Calculated properties

With r2SCAN+rVV10, we obtain for amorphous Si37As33Se30 (remark: a learned potential made the glass; its conductivities tend to be high) a Cahill-Pohl minimum thermal conductivity at 300 K of 0.43 W/(m K), a Cahill-Pohl minimum thermal conductivity at high temperature of 0.44 W/(m K), a longitudinal speed of sound of 3.30 km/s and a transverse speed of sound of 1.88 km/s.
With r2SCAN+rVV10, we obtain for amorphous Se54Sb27S10In9 (remark: a learned potential made the glass; its conductivities tend to be high) a Cahill-Pohl minimum thermal conductivity at 300 K of 0.29 W/(m K), a Cahill-Pohl minimum thermal conductivity at high temperature of 0.29 W/(m K), a longitudinal speed of sound of 2.38 km/s and a transverse speed of sound of 1.32 km/s.
Calculations on amorphous Sb27Ge5Te56S12 with r2SCAN+rVV10 (remark: a learned potential made the glass; its conductivities tend to be high) yield a Cahill-Pohl minimum thermal conductivity at 300 K of 0.24 W/(m K), a Cahill-Pohl minimum thermal conductivity at high temperature of 0.25 W/(m K), a longitudinal speed of sound of 2.26 km/s and a transverse speed of sound of 1.18 km/s.
Calculations on amorphous Se53Sb20Te17As10 with r2SCAN+rVV10 (remark: a learned potential made the glass; its conductivities tend to be high) yield a Cahill-Pohl minimum thermal conductivity at 300 K of 0.26 W/(m K), a Cahill-Pohl minimum thermal conductivity at high temperature of 0.26 W/(m K), a longitudinal speed of sound of 2.25 km/s and a transverse speed of sound of 1.18 km/s.
With r2SCAN+rVV10, we obtain for amorphous Si34Te30Ga20Se16 (remark: a learned potential made the glass; its conductivities tend to be high) a Cahill-Pohl minimum thermal conductivity at 300 K of 0.41 W/(m K), a Cahill-Pohl minimum thermal conductivity at high temperature of 0.42 W/(m K), a longitudinal speed of sound of 3.27 km/s and a transverse speed of sound of 1.88 km/s.
With r2SCAN+rVV10, we obtain for amorphous Ta2O5-Al2O3-HfO2-SiO2 (30 mol% Al2O3, 21.7 mol% HfO2 and 11.7 mol% SiO2, balance Ta2O5) (remark: a learned potential made the glass) a Cahill-Pohl minimum thermal conductivity at 300 K of 0.88 W/(m K), a Cahill-Pohl minimum thermal conductivity at high temperature of 0.97 W/(m K), a longitudinal speed of sound of 4.64 km/s and a transverse speed of sound of 2.54 km/s.